DFT results

Crystal & Symmetry & Case & Method & Remark & Result \\
\hline
La$_{2}$HfN$_{2}$Te$_{2}$ & I4/mmm, #139 & - & r2SCAN shifted to the HSE06 gap & - & refractive index at 589 nm (E ⊥ c) 3.56; refractive index along the c axis at 589 nm 3.86 \\
La$_{2}$MgRu & Cmcm, #63 & - & r2SCAN+rVV10 & - & La 5d partial density of states at the Fermi level per eV per La atom 0.84; La 4f partial density of states at the Fermi level per eV per La atom 0.066; Ru 4d partial density of states at the Fermi level per eV per Ru atom 0.29 \\
ordered ScPt$_{2}$Ga$_{0.5}$Al$_{0.5}$ & P$\bar{3}$m1, #164 & (0001) surface plane, terminated by half a plane of Pt, with Ga beneath and, on the other side, terminated by half a plane of Pt, with Sc, Pt and Al beneath & r2SCAN & - & γ$_{avg}$ 1.58 J/m2; average isotropic surface stress (positive = tensile) 1.2 N/m \\
F-43m GaAs(110) on Pm-3m PbTiO3(110) & - & - & r2SCAN+rVV10 & - & shortest nearest-neighbor distance across the interface 1.92 Å; interfacial dipole 1.45 eV \\
NaInTe$_{2}$ & P$\bar{4}$m2, #115 & - & PET-MAD-S 1.6 (machine-learned potential) & - & G$_{H}$ 6.00 GPa; modulus of elasticity (Hill average) 16.65 GPa; c$_{11}$ 47.31 GPa; c$_{12}$ 9.46 GPa; c$_{13}$ 18.09 GPa; c$_{33}$ 38.32 GPa \\
ordered PbZr$_{0.5}$Ti$_{0.5}$O$_{3}$ & P4mm, #99 & N dopant on an O site, crystallographic site 4d, (x, y, z) = (0.26, 0.26, 0.35) & r2SCAN with HSE06 band edges & - & ZPL of the conduction-band-to-defect transition (initial charge state 0) 2.66 eV \\
Ba$_{5}$NbN$_{4}$F$_{2}$ & Amm2, #38 & - & r2SCAN & - & C$_{44}$ 14.8 GPa; C$_{55}$ 21.5 GPa; C$_{66}$ 23.6 GPa \\
Ag$_{2}$CdSnSeS$_{3}$ & Cm, #8 & - & r2SCAN+rVV10 and r2SCAN & - & C$_{11}$ 84.7 GPa; C$_{12}$ 38.4 GPa; C$_{13}$ 53.9 GPa; C$_{22}$ 78.2 GPa; C$_{23}$ 50.6 GPa; C$_{33}$ 71.1 GPa \\
CrAu$_{4}$ & I4/m, #87 & (101) surface plane, terminated by half a plane of Cr, with Au beneath & r2SCAN & - & work function 4.35 eV \\
RbSnIO$_{6}$ & P6$_{3}$22, #182 & - & r2SCAN & - & C$_{11}$ 156 GPa; C$_{12}$ 84.5 GPa; C$_{13}$ 18.3 GPa; C$_{33}$ 45.7 GPa; C$_{44}$ 13.8 GPa \\
Ag$_{3}$PtAu$_{4}$Al$_{8}$ & P1, #1 & - & AM05 & doubtful: it includes the strain energy of another functional's geometry & formation energy from the elements -0.32 eV atom⁻¹ \\
ZrFe$_{4}$P$_{2}$ & P4$_{2}$/mnm, #136 & - & r2SCAN & - & 4d-projected electron count per Zr site in the occupied bands 3.3; Zr 4d-band center vs. E$_{F}$ (occupied states) -3.00 eV; 3d-projected electron count per Fe site in the occupied bands 6.8; Fe 3d-band center vs. E$_{F}$ (occupied states) -2.73 eV; 3p-projected electron count per P site in the occupied bands 3.9; P 3p-band center vs. E$_{F}$ (occupied states) -5.27 eV \\
Ga$_{2}$S$_{5}$ & C2/m, #12 & - & r2SCAN+D4 & - & atomic volume 21.3 Å³/atom \\
Ti$_{2}$PdSn & P4/mmm, #123 & - & r2SCAN & - & real part of the dielectric function at 633 nm -0.93; imaginary part of the dielectric constant at a wavelength of 633 nm 16 \\
Rh$_{2}$Ge & Fm$\bar{3}$m, #225 & - & r2SCAN & - & reflectivity for light of wavelength 450 nm 43 %; reflectivity for light of wavelength 550 nm 46 %; reflectivity for light of wavelength 633 nm 62 %; reflectivity for light of wavelength 650 nm 63 % \\
L12 TiPd$_{3}$ & Pm$\bar{3}$m, #221 & - & PBEsol & - & lowest optical-branch frequency at the BZ center (negative for an imaginary mode) 143.9 cm⁻¹ \\